Simulation summary

Compound	Symmetry	Functional	Result
orthorhombic Se4SnZr	Imm2, #44	Boltzmann equation in r2SCAN+rVV10	off-diagonal share of the lattice thermal conductivity at 300 K from r2SCAN Boltzmann transport 3.14 %; max-to-min anisotropy ratio of the phonon thermal conductivity at 300 K from r²SCAN BTE calculations 6.12; mean ratio of phonon line width to phonon frequency at 300 K (DFT-BTE, r2SCAN) 3.15 %; BTE-calculated mean phonon thermal conductivity κ_ph at 300 K using the r²SCAN functional 3.09 W/(m K)
tetragonal BeS5Zn4	I-4m2, #119	Boltzmann equation in r2SCAN	off-diagonal share of the lattice thermal conductivity at 300 K from r2SCAN Boltzmann transport 0.80 %; max-to-min anisotropy ratio of the phonon thermal conductivity at 300 K from r²SCAN BTE calculations 1.35; lowest principal lattice thermal conductivity at 300 K from the phonon Boltzmann equation with r2SCAN force constants 15.85 W/(m K); mean ratio of phonon line width to phonon frequency at 300 K (DFT-BTE, r2SCAN) 1.20 %; isotropic average of the lattice thermal conductivity at 300 K at the r2SCAN level 19.53 W/(m K)
tetragonal KSn	I41/acd, #142	Boltzmann equation in r2SCAN	off-diagonal share of the lattice thermal conductivity at 300 K from r2SCAN Boltzmann transport 29.71 %; max-to-min anisotropy ratio of the phonon thermal conductivity at 300 K from r²SCAN BTE calculations 1.14; lowest principal lattice thermal conductivity at 300 K from the phonon Boltzmann equation with r2SCAN force constants 0.35 W/(m K); mean ratio of phonon line width to phonon frequency at 300 K (DFT-BTE, r2SCAN) 5.47 %; BTE-calculated mean phonon thermal conductivity κ_ph at 300 K using the r²SCAN functional 0.38 W/(m K)
rhombohedral GeSn3Te4	R3m, #160	Boltzmann equation in r2SCAN+rVV10	off-diagonal share of the lattice thermal conductivity at 300 K from r2SCAN Boltzmann transport 7.46 %; κ_lat anisotropy (most conductive over least conductive direction) at T = 300 K in r2SCAN with a dispersion correction 1.05; smallest principal value of the lattice thermal conductivity tensor at 300 K from r²SCAN with van der Waals interactions 1.96 W/(m K); mode-averaged phonon linewidth normalized by frequency at 300 K in r2SCAN with van der Waals corrections 3.1 %; BTE-calculated mean phonon thermal conductivity κ_ph at 300 K using the r²SCAN functional 2.02 W/(m K)
cubic RhScTe	F-43m, #216	Boltzmann equation in r2SCAN	off-diagonal share of the lattice thermal conductivity at 300 K from r2SCAN Boltzmann transport 0.26 %; max-to-min anisotropy ratio of the phonon thermal conductivity at 300 K from r²SCAN BTE calculations 1.00; lowest principal lattice thermal conductivity at 300 K from the phonon Boltzmann equation with r2SCAN force constants 13.13 W/(m K); mean ratio of phonon line width to phonon frequency at 300 K (DFT-BTE, r2SCAN) 0.49 %; BTE-calculated mean phonon thermal conductivity κ_ph at 300 K using the r²SCAN functional 13.13 W/(m K)
hexagonal Na6P4W	P63mc, #186	Boltzmann equation in r2SCAN	off-diagonal share of the lattice thermal conductivity at 300 K from r2SCAN Boltzmann transport 11.22 %; max-to-min anisotropy ratio of the phonon thermal conductivity at 300 K from r²SCAN BTE calculations 1.24; lowest principal lattice thermal conductivity at 300 K from the phonon Boltzmann equation with r2SCAN force constants 1.79 W/(m K); mean ratio of phonon line width to phonon frequency at 300 K (DFT-BTE, r2SCAN) 2.20 %; BTE-calculated mean phonon thermal conductivity κ_ph at 300 K using the r²SCAN functional 1.93 W/(m K)
MgZn3S4	P-43m	Boltzmann equation in r2SCAN+rVV10	off-diagonal share of the lattice thermal conductivity at 300 K from r2SCAN Boltzmann transport 1.13 %; max-to-min anisotropy ratio of the phonon thermal conductivity at 300 K from r²SCAN BTE calculations 1.00; lowest principal lattice thermal conductivity at 300 K from the phonon Boltzmann equation with r2SCAN force constants 20.81 W/(m K); mean ratio of phonon line width to phonon frequency at 300 K (DFT-BTE, r2SCAN) 1.41 %; average lattice thermal conductivity at 300 K (r2SCAN+rVV10) 20.81 W/(m K)
rhombohedral O6RuY3	R-3, #148	Boltzmann equation in r2SCAN	off-diagonal share of the lattice thermal conductivity at 300 K from r2SCAN Boltzmann transport 6.22 %; mean ratio of phonon line width to phonon frequency at 300 K (DFT-BTE, r2SCAN) 1.69 %
cubic Cr4CuInTe8	F-43m, #216	Boltzmann equation in r2SCAN	off-diagonal share of the lattice thermal conductivity at 300 K from r2SCAN Boltzmann transport 3.00 %; mean ratio of phonon line width to phonon frequency at 300 K (DFT-BTE, r2SCAN) 1.00 %
trigonal Mg2Sb2Sr	P-3m1, #164	Boltzmann equation in r2SCAN+rVV10	off-diagonal share of the lattice thermal conductivity at 300 K from r2SCAN Boltzmann transport 0.86 %; max-to-min anisotropy ratio of the phonon thermal conductivity at 300 K from r²SCAN BTE calculations 1.06; lowest principal lattice thermal conductivity at 300 K from the phonon Boltzmann equation with r2SCAN force constants 7.79 W/(m K); mean ratio of phonon line width to phonon frequency at 300 K (DFT-BTE, r2SCAN) 0.89 %; BTE-calculated mean phonon thermal conductivity κ_ph at 300 K using the r²SCAN functional 8.11 W/(m K); r²SCAN+rVV10 κ_l,avg at T = 300 K and grain size d = 20 nm 2.75 W/(m K)
tetragonal AgCu2S4Sb	I-42m, #121	Boltzmann equation in r2SCAN+rVV10	off-diagonal share of the lattice thermal conductivity at 300 K from r2SCAN Boltzmann transport 10.40 %; mode-averaged phonon linewidth normalized by frequency at 300 K in r2SCAN with van der Waals corrections 3.2 %
trigonal Bi2Ca4O9	P-3c1, #165	Boltzmann equation in r2SCAN+rVV10	off-diagonal share of the lattice thermal conductivity at 300 K from r2SCAN Boltzmann transport 6.53 %; κ_lat anisotropy (most conductive over least conductive direction) at T = 300 K in r2SCAN with a dispersion correction 1.15; smallest principal value of the lattice thermal conductivity tensor at 300 K from r²SCAN with van der Waals interactions 5.63 W/(m K); mode-averaged phonon linewidth normalized by frequency at 300 K in r2SCAN with van der Waals corrections 1.7 %; BTE-calculated mean phonon thermal conductivity κ_ph at 300 K using the r²SCAN functional 6.17 W/(m K)
tetragonal Al2GeS	I-42d, #122	Boltzmann equation in r2SCAN	off-diagonal share of the lattice thermal conductivity at 300 K from r2SCAN Boltzmann transport 1.40 %; lattice thermal conductivity anisotropy κ_max/κ_min at 300 K (r2SCAN) 1.07; lowest directional κ_L at 300 K (r2SCAN) 16.33 W/(m K); mean relative phonon linewidth at 300 K (r2SCAN) 0.7 %; BTE-calculated mean phonon thermal conductivity κ_ph at 300 K using the r²SCAN functional 16.71 W/(m K)
tetragonal AgIn5Se8	P-42m, #111	Boltzmann equation in r2SCAN	off-diagonal share of the lattice thermal conductivity at 300 K from r2SCAN Boltzmann transport 5.36 %; max-to-min anisotropy ratio of the phonon thermal conductivity at 300 K from r²SCAN BTE calculations 2.47; lowest principal lattice thermal conductivity at 300 K from the phonon Boltzmann equation with r2SCAN force constants 1.03 W/(m K); mean ratio of phonon line width to phonon frequency at 300 K (DFT-BTE, r2SCAN) 1.96 %; isotropic average of the lattice thermal conductivity at 300 K at the r2SCAN level 2.04 W/(m K)
trigonal CdTe5Zn4	P3m1, #156	Boltzmann equation in r2SCAN	off-diagonal share of the lattice thermal conductivity at 300 K from r2SCAN Boltzmann transport 2.22 %; max-to-min anisotropy ratio of the phonon thermal conductivity at 300 K from r²SCAN BTE calculations 1.62; lowest principal lattice thermal conductivity at 300 K from the phonon Boltzmann equation with r2SCAN force constants 4.50 W/(m K); mean ratio of phonon line width to phonon frequency at 300 K (DFT-BTE, r2SCAN) 1.29 %; isotropic average of the lattice thermal conductivity at 300 K at the r2SCAN level 6.4 W/(m K)
ZnAs2	I4122	Boltzmann equation in r2SCAN+rVV10	off-diagonal share of the lattice thermal conductivity at 300 K from r2SCAN Boltzmann transport 2.52 %; κ_lat anisotropy (most conductive over least conductive direction) at T = 300 K in r2SCAN with a dispersion correction 1.65; smallest principal value of the lattice thermal conductivity tensor at 300 K from r²SCAN with van der Waals interactions 4.10 W/(m K); mode-averaged phonon linewidth normalized by frequency at 300 K in r2SCAN with van der Waals corrections 1.8 %; BTE-calculated mean phonon thermal conductivity κ_ph at 300 K using the r²SCAN functional 4.99 W/(m K)
MgPtAu2O4	P2/m	Boltzmann equation in r2SCAN	off-diagonal share of the lattice thermal conductivity at 300 K from r2SCAN Boltzmann transport 0.36 %; max-to-min anisotropy ratio of the phonon thermal conductivity at 300 K from r²SCAN BTE calculations 2.52; lowest principal lattice thermal conductivity at 300 K from the phonon Boltzmann equation with r2SCAN force constants 12.94 W/(m K); mean ratio of phonon line width to phonon frequency at 300 K (DFT-BTE, r2SCAN) 0.69 %; BTE-calculated mean phonon thermal conductivity κ_ph at 300 K using the r²SCAN functional 25.82 W/(m K); average lattice thermal conductivity at 300 K for a grain size of 20 nm (r2SCAN) 6.57 W/(m K)
tetragonal Cd3Te4Zn	I-42m, #121	Boltzmann equation in r2SCAN+rVV10	off-diagonal share of the lattice thermal conductivity at 300 K from r2SCAN Boltzmann transport 2.51 %; max-to-min anisotropy ratio of the phonon thermal conductivity at 300 K from r²SCAN BTE calculations 1.12; lowest principal lattice thermal conductivity at 300 K from the phonon Boltzmann equation with r2SCAN force constants 3.93 W/(m K); mean ratio of phonon line width to phonon frequency at 300 K (DFT-BTE, r2SCAN) 2.00 %; average lattice thermal conductivity at 300 K (r2SCAN+rVV10) 4.24 W/(m K)
orthorhombic tungsten dioxide	Pbcn, #60	Boltzmann equation in r2SCAN	off-diagonal share of the lattice thermal conductivity at 300 K from r2SCAN Boltzmann transport 1.08 %; mean ratio of phonon line width to phonon frequency at 300 K (DFT-BTE, r2SCAN) 0.85 %
orthorhombic CaNb2O4	Pbcm, #57	Boltzmann equation in r2SCAN	off-diagonal share of the lattice thermal conductivity at 300 K from r2SCAN Boltzmann transport 1.34 %; max-to-min anisotropy ratio of the phonon thermal conductivity at 300 K from r²SCAN BTE calculations 3.01; lowest principal lattice thermal conductivity at 300 K from the phonon Boltzmann equation with r2SCAN force constants 11.41 W/(m K); mean ratio of phonon line width to phonon frequency at 300 K (DFT-BTE, r2SCAN) 0.55 %; BTE-calculated mean phonon thermal conductivity κ_ph at 300 K using the r²SCAN functional 25.95 W/(m K); average lattice thermal conductivity at 300 K for a grain size of 50 nm (r2SCAN) 11.3 W/(m K)
tetragonal AgCuHgSe4Si	I-4, #82	Boltzmann equation in r2SCAN	off-diagonal share of the lattice thermal conductivity at 300 K from r2SCAN Boltzmann transport 16.32 %; max-to-min anisotropy ratio of the phonon thermal conductivity at 300 K from r²SCAN BTE calculations 1.20; lowest principal lattice thermal conductivity at 300 K from the phonon Boltzmann equation with r2SCAN force constants 0.58 W/(m K); mean ratio of phonon line width to phonon frequency at 300 K (DFT-BTE, r2SCAN) 5.30 %; BTE-calculated mean phonon thermal conductivity κ_ph at 300 K using the r²SCAN functional 0.65 W/(m K)
cubic BeSe4Zn3	P-43m, #215	Boltzmann equation in r2SCAN	off-diagonal share of the lattice thermal conductivity at 300 K from r2SCAN Boltzmann transport 0.95 %; max-to-min anisotropy ratio of the phonon thermal conductivity at 300 K from r²SCAN BTE calculations 1.00; lowest principal lattice thermal conductivity at 300 K from the phonon Boltzmann equation with r2SCAN force constants 15.97 W/(m K); mean ratio of phonon line width to phonon frequency at 300 K (DFT-BTE, r2SCAN) 0.67 %; isotropic average of the lattice thermal conductivity at 300 K at the r2SCAN level 16.0 W/(m K)
orthorhombic calcium scandate	Pnma, #62	Boltzmann equation in r2SCAN	off-diagonal share of the lattice thermal conductivity at 300 K from r2SCAN Boltzmann transport 9.64 %; max-to-min anisotropy ratio of the phonon thermal conductivity at 300 K from r²SCAN BTE calculations 2.40; lowest principal lattice thermal conductivity at 300 K from the phonon Boltzmann equation with r2SCAN force constants 4.78 W/(m K); mean ratio of phonon line width to phonon frequency at 300 K (DFT-BTE, r2SCAN) 1.83 %; isotropic average of the lattice thermal conductivity at 300 K at the r2SCAN level 7.04 W/(m K)
tetragonal aluminum arsenate	I-4, #82	Boltzmann equation in r2SCAN	off-diagonal share of the lattice thermal conductivity at 300 K from r2SCAN Boltzmann transport 2.96 %; max-to-min anisotropy ratio of the phonon thermal conductivity at 300 K from r²SCAN BTE calculations 1.48; lowest principal lattice thermal conductivity at 300 K from the phonon Boltzmann equation with r2SCAN force constants 5.76 W/(m K); mean ratio of phonon line width to phonon frequency at 300 K (DFT-BTE, r2SCAN) 2.53 %; isotropic average of the lattice thermal conductivity at 300 K at the r2SCAN level 7.6 W/(m K)